Simulation summary

With HSE06+D3, we obtain for NiSO4·H2O (C2/c, monoclinic) (remark: D3 may have made this false) a unit cell volume (36 atoms) of 338.4 Å³.

Calculations on Lu4La2O9 (C2/m, monoclinic) with r²SCAN yield a unit cell volume (30 atoms) of 427.2 Å³ and a volume per atom of 14.24 Å³.